DFT results

MgErCu2 intermetallic (space group Fm-3m, No. 225) by PET-OMat-S (machine-learned potential) (remark: not the ground state) -> cell volume (Z = 4) 285.5 Å³, volume per atom 17.84 Å³
Li6BP(PO4)2 (space group Imm2, No. 44) by r2SCAN+rVV10 -> cell volume (Z = 8) 1548 Å³